Calculated properties

According to r2SCAN+U, MgInVO4 in C2/m has a hole eff. mass (b direction) of 13 m₀ and a hole band mass in a direction inclined at 3° to [100] of 35 m₀.

At the r2SCAN+rVV10 level, Na3Tb2SbTe6 in C2/m shows a hole band mass in a direction inclined at 7° to [100] of 0.61 m₀, a hole eff. mass (b direction) of 0.92 m₀ and a valence-band hole effective mass at an angle of 7° to the reciprocal axis c* of 3.1 m₀.

At the r2SCAN+U+rVV10 level, Pm2MnCl8 in C2/m shows a hole eff. mass (b direction) of 4.2 m₀ and a valence-band hole effective mass at an angle of 2° to the reciprocal axis c* of 22 m₀.

At the r2SCAN meta-GGA level, Ba2SrMoO6 in C2/m shows a hole band mass in a direction inclined at 17° to [100] of 1.9 m₀, a valence-band hole effective mass at an angle of 17° to the reciprocal axis c* of 4.4 m₀ and a hole eff. mass (b direction) of 6.0 m₀.

According to r2SCAN+rVV10, C10H8Cl2CuN2 in C2/c has an effective hole mass 25° away from the [101] direction of 2.4 m₀, a hole eff. mass (b direction) of 5.0 m₀ and an effective hole mass 20° away from the [10−1] direction of 39 m₀.

According to r2SCAN meta-GGA, Sm3(BO3)S3 in P-1 has an effective hole mass 20° away from the [101] direction of 0.69 m₀, an effective hole mass 31° away from the [10−1] direction of 1.2 m₀ and an effective mass of holes at 4° to the b-axis of 2.0 m₀.

According to r2SCAN+rVV10, C8H24Cl4N2Pb in Cmc21 has a c-axis hole effective mass of 0.45 m₀ and a hole eff. mass (b direction) of 0.47 m₀.

According to r2SCAN+U, Sr2CoIrO6 in P-1 has an effective hole mass 14° away from the [1−1−1] direction of 2.6 m₀, an effective hole mass 16° away from the [11−1] direction of 3.4 m₀ and an effective hole mass 5° away from the [1−11] direction of 6.2 m₀.

According to r2SCAN+rVV10, K2PdICl3 in Amm2 has a hole eff. mass (a direction) of 0.51 m₀ and a c-axis hole effective mass of 39 m₀.

According to r2SCAN+rVV10, Ag3ReCl7 in Cm has a valence-band hole effective mass at an angle of 18° to the reciprocal axis a* of 2.6 m₀, a hole eff. mass (b direction) of 3.8 m₀ and a m_h* (18° from c) of 15 m₀.

According to r2SCAN+rVV10, RbAgCu2Cl4 in I222 has a hole eff. mass (b direction) of 1.1 m₀, a c-axis hole effective mass of 1.9 m₀ and a hole eff. mass (a direction) of 1.9 m₀.

According to r2SCAN+rVV10, CaSn2S5 in Pmmn has a hole eff. mass (a direction) of 0.73 m₀, a hole eff. mass (b direction) of 1.2 m₀ and a c-axis hole effective mass of 4.1 m₀.

At the r2SCAN meta-GGA level, Sm4Si2O7S3 in I41/amd shows an effective mass of holes in the a–b plane of 18 m₀ and a c-axis hole effective mass of 6.4 m₀.

At the r2SCAN+U level, AgFe(SeO3)2 in Pna21 shows a hole eff. mass (b direction) of 2.9 m₀, a hole eff. mass (a direction) of 4.2 m₀ and a c-axis hole effective mass of 5.7 m₀.

According to r2SCAN+rVV10, Cs2ZnTeS in P21/m has a hole eff. mass (b direction) of 0.34 m₀ and a c-axis hole effective mass of 3.6 m₀.

According to r2SCAN+U, K5CrO4F2 in Amm2 has a hole eff. mass (b direction) of 14 m₀ and a c-axis hole effective mass of 15 m₀.

At the r2SCAN+rVV10 level, Sr3In2P4 in Pnnm shows a c-axis hole effective mass of 0.25 m₀, a hole eff. mass (b direction) of 0.62 m₀ and a hole eff. mass (a direction) of 1.9 m₀.

According to r2SCAN+rVV10, Y6OsI10 in P-1 has a c-axis hole effective mass of 0.81 m₀, an effective hole mass 24° away from the [110] direction of 7.2 m₀ and an effective hole mass 9° away from the [1−10] direction of 17 m₀.

According to r2SCAN+U, Sr2FeRuO6 in C2/m has a valence-band hole effective mass at an angle of 14° to the reciprocal axis a* of 2.3 m₀, a m_h* (14° from c) of 2.4 m₀ and a hole eff. mass (b direction) of 2.5 m₀.

According to r2SCAN meta-GGA, Y2ReO5 in I4/m has an effective mass of holes in the a–b plane of 13 m₀ and a c-axis hole effective mass of 1.4 m₀.

At the r2SCAN meta-GGA level, BaPdCm2O5 in P4/mbm shows an effective mass of holes in the a–b plane of 1.6 m₀.

At the r2SCAN+rVV10 level, C6H12O6 in P21 shows an effective hole mass 7° away from the [10−1] direction of 3.7 m₀ and an effective hole mass 13° away from the [101] direction of 4.7 m₀.

According to r2SCAN+rVV10, K2PbUS4 in P2/m has a hole eff. mass (b direction) of 0.88 m₀.

At the r2SCAN+rVV10 level, ZnBr2 in I41/acd shows an effective mass of holes in the a–b plane of 3.5 m₀ and a c-axis hole effective mass of 2.4 m₀.